Computed values

Task: estimate the vdW-DF-cx result for Bi2ILuO4 in P4/mmm, no. 123.
Answer: computed smallest valence-to-conduction band separation at the same k-point 1.87 eV